2H-cadmium(II) iodide, freestanding sheet, 2-layer slab / r2SCAN+rVV10 / cleaving energy: 0.20 J/m²
CuZn2GaS4 (space group I-42m), N on S's site, in the growth that favours it most / r2SCAN with HSE06 band edges (remark: further charges may be stable) / defect formation enthalpy with the Fermi energy at midgap: 1.81 eV
orthorhombic Ta₂HfSi (space group Cmcm) / r2SCAN meta-GGA / free-carrier plasma energy without interband screening: 3.09 eV / minimum unscreened ħω_p over polarizations: 2.79 eV / lowest plasmon energy: 19.45 eV / solar-weighted absorptance of an optically thick sample: 44 % / T_vis of a 10 nm film: 22 % / spectral width of the hyperbolic regime: 0.00 eV
hexagonal Zn₃N₂ (zinc nitride) (space group P6₃/mmc), spin-unpolarized / r2SCAN meta-GGA / ΔH_f: -0.01 eV atom⁻¹ [experiment: Zn3N2 (cubic D5_3 type, Ia-3): formation enthalpy -22.2 kJ/mol (298 K)]
tetragonal Al₃Pt₄La₂Ge (space group P4̄m2) / r2SCAN meta-GGA / spectral width of the hyperbolic regime: 0.00 eV / ⟨ε_2^inter⟩ (800–2500 nm): 39
rhombohedral Mg₃V₂O₈ (magnesium orthovanadate) (space group R3̄m) / DFT-LDA / calculated energy band gap: 3.32 eV [experiment: Mg3V2O8 (Cmce): optical gap 3.85 eV (fundamental absorption boundary, optical absorption)]
tetragonal Co₄LaCaAs₄ (space group P4/mmm) / HSE06 hybrid DFT / volume per atom: 16.6 Å³/atom
monoclinic C₁₄H₁₂N₂O₄S (space group P2₁) / r2SCAN+rVV10 / energy separation ΔE to the next valence band: 0.00 eV
cubic AlFeNi₂ (space group Fm3̄m) / r2SCAN meta-GGA / optical absorption per unit volume of a small spherical particle in water between 400 and 700 nm: 14 μm²/μm³ / optical absorption per unit volume of a small spherical particle in water between 700 and 1350 nm: 9.1 μm²/μm³
tetragonal SnZr₂Mg (space group P4/mmm) / r2SCAN meta-GGA / volume per atom: 21.8 Å³/atom
orthorhombic CrV₂Nb₃ (space group Cmmm), (001) plane strained biaxially by +2.4% / optB88-vdW / calculated energy band gap: 0.00 eV
orthorhombic SbPO₄ (antimony(III) phosphate) (space group Cmcm) / GGA-PBEsol / static dielectric constant κ: 35.6
MgGa2Al2 (space group I4/mmm) / r2SCAN meta-GGA / plasma energy: 6.39 eV / rms band velocity at the Fermi level: 10.1 ×10⁵ m/s / λ × ρ_0: 12.9 ×10⁻¹⁶ Ω m² / ħω_p,min: 4.84 eV / highest plasma frequency ω_p in any direction: 7.04 eV / product of resistivity and electron mean free path along the most favourable axis: 10.8 ×10⁻¹⁶ Ω m²
BaLaFeSnO6 (space group Pc), spins alternating (001) planes / r2SCAN meta-GGA / volume per atom: 13.2 Å³/atom
IrSi on AlGaN2(0001) / r2SCAN with HSE06 band edges (remark: this method failed its lab check) / φ_Bp: 3.67 eV
cubic AlNbRu₂ (space group Fm3̄m), holes in the valence band / HSE06 + SOC / Seebeck coefficient at 900 K and a carrier concentration of 1e+18 cm⁻³: -2 uV/K / Seebeck coefficient at 900 K and a carrier concentration of 1e+19 cm⁻³: 68 uV/K / Seebeck coefficient at 900 K and a carrier concentration of 1e+20 cm⁻³: 230 uV/K / Seebeck coefficient at 900 K and a carrier concentration of 1e+21 cm⁻³: 109 uV/K
cubic TaLi₃S₄ (space group P4̄3m) / HSE06 hybrid DFT / calculated E_g^dir: 4.49 eV / calculated E_gap with SO coupling: 4.16 eV / calculated spin-orbit-corrected direct band-gap energy: 4.47 eV
epsilon-molybdenum(VI) oxide, under +3% shear between [100] and [010] / rev-vdW-DF2 (remark: doubtful: two programs disagree under rev-vdW-DF2) / electron effective mass m*: 0.99 mₑ
monoclinic Cr₄BaS₇ (space group P2₁/c) / r2SCAN meta-GGA / net magnetic moment μ: 0.00 μ_B/atom
tetragonal IrNi₆Mn (space group P4/mmm) / r2SCAN meta-GGA / interband part of Im ε(ω) at a photon energy of 3 eV: 16 / interband part of Im ε(ω) at a photon energy of 5 eV: 5.2
monoclinic USrCs₂Se₄ (space group P2/m) / r2SCAN+rVV10 / electron effective mass m*: 6.90 mₑ
C14H12BrNO (space group P-1) / r2SCAN+rVV10 / rigidity modulus: 5.3 GPa / Young's modulus: 14.0 GPa / transverse contraction ratio: 0.32 / volumetric mass density: 1.71 g/cc / B: 12.0 GPa / universal anisotropy index A^U: 4.6
orthorhombic GaZnAu₂La (space group F222) / HSE06 hybrid DFT / density of electronic states g(E) within roughly 0.4 eV on either side of the Fermi level: 0.517 states/eV per atom
orthorhombic ReTa₃S₆Se₂ (space group Imm2), +3% (010) biaxial strain, out-of-plane dimension fixed / r2SCAN meta-GGA / density of electronic states g(E) within roughly 0.4 eV on either side of the Fermi level: 0.381 states/eV per atom
monoclinic AuAg₂Ca₈ (space group C2/m) / r2SCAN meta-GGA / T_vis of a 10 nm film: 56 % / spectral width of the hyperbolic regime: 0.00 eV / ⟨ε_2^inter⟩ (800–2500 nm): 33
tetragonal La₂CuN₂ (space group I4/mmm) / PET-MAD-S 1.6 (machine-learned potential) (remark: without LO-TO splitting) / highest phonon wavenumber at q = 0 (without LO–TO splitting): 524 1/cm
rhombohedral Sc₅SeP₄ (space group R3̄m) / MACE-MPA-0 (machine-learned potential) / ΔH_f: -1.57 eV atom⁻¹
trigonal MoNb₂Ti₆ (space group P3̄m1) / r2SCAN meta-GGA / CIELAB lightness: 76 / a*: 2 / CIELAB yellow-blue coordinate b*: 2 / chroma in the CIE L*a*b* colour space: 2
orthorhombic Mn₂LaCa₂O₇ (space group Cmcm) / r2SCAN+U / net magnetic moment μ: 0.00 μ_B/atom
Bi2O3 (space group P42/nmc) / r2SCAN meta-GGA / calculated energy band gap: 1.81 eV [experiment: Bi2O3 (α, monoclinic, P21/c): band gap 2.8 eV]
orthorhombic GaFeV₆ (space group Amm2) / r2SCAN meta-GGA / closest V–V contact distance: 2.53 Å / NN V–Fe separation: 2.56 Å / NN V–Ga separation: 2.56 Å
LaCu4Al2 (space group Pnma) / r2SCAN meta-GGA / rigidity modulus: 40 GPa / Young's modulus: 106 GPa